Computed values

With DFT-r2SCAN, we obtain for Zn2Ag10Ba in Fmmm a C_abs/V of a small sphere in water (400–700 nm) of 24 μm²/μm³ and a C_abs/V of a small sphere in water (700–1350 nm) of 2.5 μm²/μm³.

With DFT-r2SCAN, we obtain for Ir3Ti5 in P4/mmm a C_abs/V of a small sphere in water (400–700 nm) of 9.8 μm²/μm³ and a C_abs/V of a small sphere in water (700–1350 nm) of 3.7 μm²/μm³.

With DFT-r2SCAN, we obtain for IrCu2Zn5 in I4/mmm a C_abs/V of a small sphere in water (400–700 nm) of 21 μm²/μm³ and a C_abs/V of a small sphere in water (700–1350 nm) of 3.4 μm²/μm³.

Calculations on Sr2Ga2Al in C2/m with DFT-r2SCAN yield a C_abs/V of a small sphere in water (400–700 nm) of 21 μm²/μm³ and a C_abs/V of a small sphere in water (700–1350 nm) of 6.6 μm²/μm³.